First-principles data

B4PN3 (P-43m); GFN1-xTB (tight binding); unit-cell volume: 59.06 Å³; number of atoms in the cell: 8; volume per atom: 7.383 Å³
rhombohedral Zn₁₂Ag₅Y₂ (R3̄m, rhombohedral); r²SCAN; volume of the conventional unit cell (hexagonal axes, 57 atoms): 949.0 Å³
tetragonal NiCeLa₂O₆ (P4/mmm, tetragonal); r2SCAN+U; cell volume V: 141.7 Å³; number of formula units Z: 1; volume per atom: 14.17 Å³
monoclinic VTiHf₂O₈ (P2/m, monoclinic); PBE; unit cell volume (Z = 1): 138.4 Å³
La6InSe8 (Fm-3m); PET-OMat-S (machine-learned potential); unit cell volume: 1813 Å³; number of atoms in the cell: 60; volume per atom: 30.21 Å³
orthorhombic AgMo (Cmmm, orthorhombic); PBEsol; unit-cell volume (Z = 2): 63.00 Å³
orthorhombic FeNbB₃ (Cmcm, orthorhombic); r²SCAN; cell volume (Z = 4): 176.4 Å³
triclinic CdMg₃CaTe₅ (P1, triclinic); HSEsol; volume of the conventional unit cell (10 atoms): 351.0 Å³
LaGaWO6 (P312); r²SCAN; unit-cell volume (Z = 1): 119.2 Å³
Pd2AgAu3In3 (P-62m); r²SCAN; unit-cell volume: 163.3 Å³; number of formula units Z: 1
tetragonal ordered In₀.₅Al₀.₅Sb (P4̄m2, tetragonal); r²SCAN; unit-cell volume: 128.9 Å³; number of atoms in the cell: 4
Sc4AsTe4 (I4/m); r²SCAN; unit-cell volume (Z = 2): 486.7 Å³
rhombohedral PtLa₂ (R3̄m, rhombohedral); r²SCAN; cell volume (hexagonal axes, 9 atoms): 301.9 Å³
orthorhombic bismuth antimonate (BiSbO₄) (Cmc2₁, orthorhombic); r²SCAN; cell volume V (24 atoms): 320.2 Å³
triclinic H₂InPO₅ (P1̄, triclinic); HSE06; unit cell volume (Z = 2): 189.0 Å³; volume per atom: 10.50 Å³
monoclinic OsTl₂O₅ (P2₁/c, monoclinic); r²SCAN; unit cell volume: 558.4 Å³; number of formula units Z: 4
ZrSn (Cmcm); r²SCAN; cell volume (Z = 4): 185.2 Å³; volume per atom: 23.15 Å³
monoclinic KNbAs₂O₈ (C2/m, monoclinic); r2SCAN+rVV10; volume of the unit cell (Z = 2): 364.3 Å³
AgHgAl2SbTe3 (Pmm2); r²SCAN; unit-cell volume (8 atoms): 251.8 Å³
rhombohedral W₂GaCuO₆ (R3, rhombohedral); HISS; unit-cell volume (hexagonal axes, 30 atoms): 311.6 Å³; volume per atom: 10.39 Å³
orthorhombic NbRuCN (Amm2, orthorhombic); HSE06; cell volume (Z = 4): 165.6 Å³; volume per atom: 10.35 Å³
TaCu5Au4 (P4/mmm); r²SCAN; volume of the conventional unit cell (Z = 1): 145.2 Å³
orthorhombic UEr₂O₆ (Immm, orthorhombic); r²SCAN; conventional cell volume (18 atoms): 218.9 Å³
tetragonal ordered Ba₀.₈Sr₀.₂O₂ (I4/m, tetragonal); r²SCAN; unit cell volume (30 atoms): 481.8 Å³